{"formula": "Bi2O5S", "sg": "P1, no. 1", "xc": "r2SCAN", "formation energy per atom [eV/atom]": -1.3}
{"formula": "Rh0.254Au0.746", "sg": "Fm-3m, no. 225", "case": "substitutionally disordered alloy", "xc": "r2SCAN", "formation energy per atom [eV/atom]": 0.1}
{"formula": "Cl3Sc", "sg": "R-3, no. 148", "xc": "r2SCAN+rVV10", "formation energy per atom [eV/atom]": -2.5, "experiment": "formation enthalpy -925 kJ/mol (298 K)"}
{"formula": "Ba2CrMn2O2P2", "sg": "P4/mmm, no. 123", "xc": "r2SCAN", "formation energy per atom [eV/atom]": -1.7}
{"formula": "Sc4Sn3", "sg": "I-43d, no. 220", "xc": "r2SCAN+rVV10", "formation energy per atom [eV/atom]": -0.8}
{"formula": "hambergite (BBe2HO4)", "xc": "r2SCAN+D3", "formation energy per atom [eV/atom]": -2.5}
{"formula": "BiLi2Se6Ta", "sg": "R-3, no. 148", "xc": "HSE06", "remark": "doubtful: it includes the strain energy of another functional's geometry", "formation energy per atom [eV/atom]": -0.6}
{"formula": "PRh3Y", "sg": "I4mm, no. 107", "xc": "r2SCAN", "formation energy per atom [eV/atom]": -1.0}
{"formula": "Al8CoNi3", "sg": "Pm-3m, no. 221", "xc": "r2SCAN", "formation energy per atom [eV/atom]": -0.4}
{"formula": "Ce3Ga3Ge2O10S3", "sg": "P-62c, no. 190", "xc": "r2SCAN+rVV10", "formation energy per atom [eV/atom]": -2.4}
{"formula": "Al3As3In2Sb2", "sg": "Imm2, no. 44", "xc": "r2SCAN", "formation energy per atom [eV/atom]": -0.4}
{"formula": "Fe3Pt", "sg": "I4/mmm", "xc": "r2SCAN", "formation energy per atom [eV/atom]": -0.2}